DFT results

compound, space group, system, functional, remark, result
NiCo2Ga3, "P4/mmm, No. 123", -, r²SCAN, -, average volume per atom 11.7 Å^3/atom
Na2W4O13, "C2/m, No. 12", -, r²SCAN, -, average atomic basin volume of sodium from Bader analysis 9.2 Å³; average atomic basin volume of tungsten from Bader analysis 9.1 Å³; average atomic basin volume of oxygen from Bader analysis 15.6 Å³
Sr2RhAg, Amm2, -, r²SCAN, -, volume-normalized absorption cross section of a small nanosphere in water (400–700 nm) 23 μm²/μm³; volume-normalized absorption cross section of a small nanosphere in water (700–1350 nm) 6.5 μm²/μm³
ordered GaP0.5Sb0.5, "Pmc21, No. 26", -, HSE03, -, calculated band gap Eg 0.71 eV
CoNiGe, "Pnma, No. 62", -, r²SCAN, -, maximum on-site magnetic moment 1.47 μ_B; saturation magnetization 0.00 T; magnitude of the spin polarisation P at the Fermi energy 0.00 %; ferromagnetic stabilization energy relative to the lowest competing magnetic order -5 meV per magnetic atom
ordered ZnSe0.5S0.5, "P3m1, No. 156", "sulfur self-interstitial (S_i), at the defect's most favorable μ limit", r²SCAN with HSE06 band edges, -, defect formation energy at the valence band maximum (q = +1) 1.86 eV; defect formation energy at the valence band maximum (q = 0) 2.16 eV; defect formation energy at the valence band maximum (q = -2) 6.85 eV
HfTiRuZn, "I4/mmm, No. 139", -, HSE, -, minimum optical phonon frequency ω_min at the Γ point (imaginary modes negative) 108.1 cm^-1
AgSnAsTe3, "P21/m, No. 11", -, r²SCAN+rVV10 shifted to the HSE06 gap, -, calculated absorption edge offset above Eg 0.36 eV; absorption threshold for vertical transitions at α = 10 μm⁻¹ 1.17 eV; direct absorption coefficient at 589 nm 83 per μm; maximum theoretical PV efficiency for a 0.5-micrometer-thick absorber (direct absorption only) 16.7 %
WPt4Cu3, "C2/m, No. 12", "neutral vacant platinum site (Va_Pt), supercell size: 32 atoms, reference: pure elements", GGA-PBEsol, doubtful: it relaxed to a cell whose proportions differ from the given one's by over 8%, defect formation energy 2.35 eV
NaP4N7, "C2/c, No. 15", -, HSE, -, magnetic moment 0.00 μ_B/atom
Ba3Fe3Se7, "P63mc, No. 186", -, r²SCAN+rVV10, -, closest Fe–Se contact distance 2.32 Å; closest Ba–Se contact distance 3.17 Å
MgPd2Sb, Fm-3m, "(110) surface, 9.1 Å film", r²SCAN+SOC, doubtful, DOS near EF (about ±0.2 eV) 0.317 states/eV per atom
K3AsO3Se, "P21/m, No. 11", -, r²SCAN, -, conduction-band effective mass at 11° from [10−1] 0.38 m_0; electron m* (∥ b) 0.52 m_0; conduction-band effective mass at 4° from [101] 0.60 m_0
monoclinic ScNbO4(010)/rhombohedral IrF3(10-11), -, -, r²SCAN+rVV10 with HSE06 band edges, -, valence band offset ΔEv (positive if lower in IrF3) -1.40 eV; conduction band offset ΔEc (positive if lower in IrF3) 0.51 eV
MgZr2TiC, "P4/mmm, No. 123", -, r²SCAN, -, ⟨q_Bader⟩(Mg) 1.39 e; ⟨q_Bader⟩(Zr) 0.42 e; ⟨q_Bader⟩(Ti) 0.59 e; ⟨q_Bader⟩(C) -2.80 e
NpNi4Pt, "F-43m, No. 216", -, r²SCAN, the magnetic order is undecided, maximum on-site magnetic moment 3.09 μ_B; saturation magnetization 0.19 T; magnitude of the spin polarisation P at the Fermi energy 85 %; ferromagnetic stabilization energy relative to the lowest competing magnetic order 4 meV per magnetic atom
RbSn2Br5, I4/mcm, "Br vacancy, site 16l at 0.16 0.66 0.36, in the growth that favours it most", r²SCAN+rVV10 with HSE06 band edges, -, defect formation energy at the valence band maximum (q = +1) -1.24 eV; defect formation energy at the valence band maximum (q = 0) 1.16 eV; defect formation energy at the valence band maximum (q = -1) 3.87 eV
inverse Heusler Fe2CoAl, -, -, r²SCAN, -, DOS(EF) 0.80 per eV per atom
fluorite-type PtSn2, -, "+2% biaxial strain parallel to (111), zero out-of-plane strain", HSE, -, minimum optical phonon frequency ω_min at the Γ point (imaginary modes negative) 114.2 cm^-1
CaMg14Ti, "P-6m2, No. 187", -, r²SCAN, -, heat of formation 0.06 eV atom⁻¹
Ca3VN3, Cmcm, "P on N's site, site 8g at 0.19 0.62 0.25, in the growth that favours it most", r²SCAN with HSE06 band edges, -, E_form (EF at midgap) 1.85 eV
Ag5Au12Al2, "Immm, No. 71", -, r²SCAN, -, bare intraband plasma frequency ħω_p 6.41 eV; lowest unscreened intraband plasma energy over electric-field directions 5.87 eV; −Re(ε)/Im(ε) at a wavelength of 633 nm 3.5; solar absorptance at zero transmittance 18 %; T_lum (film thickness 10 nm) 49 %; width of the energy range where the principal components of Re ε differ in sign 0.00 eV
InAlPb2, P4/mmm, -, r²SCAN, -, minimum optical phonon frequency ω_min at the Γ point (imaginary modes negative) 31.07 cm^-1
Ba2Mg2As2O, "P63/mmc, No. 194", T = 300 K, r²SCAN+rVV10, -, cutoff frequency for 50% of the phonon heat transport 54 cm^-1; cutoff frequency for 90% of the phonon heat transport 123 cm^-1